Computed values

Within r2SCAN+rVV10, Hg2In8SnSe3S13 (space group R3m) is found to have a cell volume V (hexagonal axes) of 1917 Å³ and a number of formula units Z of 3.
Cs2CoO3 (cesium cobalt oxide) (space group C2) was studied in r2SCAN+U, where its cell volume V (24 atoms) equals 587.8 Å³.
Within r2SCAN+rVV10, In2P2O7 (space group P21/c) is found to have a cell volume V of 632.3 Å³ and a number of formula units Z of 4.
Within PBE, Sc2AlGaO6 (space group R3) is found to have a cell volume V (hexagonal axes) of 316.6 Å³ and a number of atoms in the cell of 30.
Within r2SCAN, Nb2Mo8Ga (space group C2/m) is found to have a cell volume V (22 atoms) of 350.5 Å³.
Within r2SCAN, the Cu-Au-Sn compound Cu2Au3Sn (space group C2/m) (remark: doubtful: it relaxed to a cell whose proportions differ from the given one's by over 8%) is found to have a cell volume V of 199.6 Å³ and a number of atoms in the cell of 12.
YLuTa2O8 (yttrium lutetium tantalum oxide) (space group C2) was studied in r2SCAN+D3(BJ), where its cell volume V (Z = 2) equals 286.5 Å³ and its volume per atom equals 11.94 Å³.
Within PET-OMat-S (machine-learned potential), the Ba-La-Zn compound BaLa3Zn2 (space group P4mm) is found to have a cell volume V of 201.4 Å³, a number of formula units Z of 1 and a volume per atom of 33.56 Å³.
Within r2SCAN, Hg3ZnSe3Te (space group Pmm2) is found to have a cell volume V of 234.6 Å³ and a number of formula units Z of 1.
Hf2Sn4Ta2O13 (hafnium tin tantalum oxide) (space group P1) was studied in r2SCAN, where its cell volume V equals 309.5 Å³, its number of formula units Z equals 1 and its volume per atom equals 14.74 Å³.
ordered SrHf0.5Zr0.5O3 (space group P4/mmm) was studied in SevenNet-l3i5 (machine-learned potential), where its cell volume V equals 144.9 Å³ and its number of atoms in the cell equals 10.
Within r2SCAN, Na2LiNbS4 (space group P-42m) is found to have a cell volume V (8 atoms) of 288.4 Å³ and a volume per atom of 36.05 Å³.
GaAl2PAs2 (space group Cm) was studied in PET-OMAD-S (machine-learned potential), where its cell volume V (Z = 2) equals 263.6 Å³.
Li7Fe2N3 (space group P6/mmm) was studied in r2SCAN, where its cell volume V equals 130.8 Å³ and its number of atoms in the cell equals 12.
Within HSE06, Ba2PbF6 (space group Immm) is found to have a cell volume V of 344.0 Å³ and a number of atoms in the cell of 18.
Within r2SCAN, HfNbGe (hafnium niobium germanide) (space group Pnma) is found to have a cell volume V (12 atoms) of 218.4 Å³.
Within PBEsol, NiO (space group Fm-3m) (remark: not the ground state; doubtful) is found to have a cell volume V of 69.45 Å³ and a number of formula units Z of 4.
Hg2CdTe3 (space group P-3m1) was studied in LAK, where its cell volume V equals 185.8 Å³, its number of formula units Z equals 1 and its volume per atom equals 30.97 Å³.
TiO2 (titanium oxide) (space group Pnma) was studied in rigid-ion Morse (force field) (remark: doubtful), where its cell volume V equals 199.0 Å³, its number of atoms in the cell equals 12 and its volume per atom equals 16.59 Å³.
Within PET-OMat-S (machine-learned potential), Tl2SbBi (space group P-4m2) is found to have a cell volume V (Z = 1) of 164.3 Å³ and a volume per atom of 41.08 Å³.
Within PET-OMat-S (machine-learned potential), Nb2W2RuC5 (niobium tungsten ruthenium carbide) (space group P3m1) is found to have a cell volume V of 108.6 Å³ and a number of atoms in the cell of 10.
Tl2HfCl4Br2 (space group C2/m) was studied in vdW-DF-C09, where its cell volume V (Z = 2) equals 496.7 Å³.
Within PET-MAD-S 1.6+D3(BJ) (machine-learned potential), GaS (gallium sulfide) (space group R3m) is found to have a cell volume V (hexagonal axes, Z = 6) of 256.2 Å³ and a volume per atom of 21.35 Å³.
Sn2CdO2I2 (space group C2/m) was studied in rVV10, where its cell volume V (Z = 2) equals 359.8 Å³ and its volume per atom equals 25.70 Å³.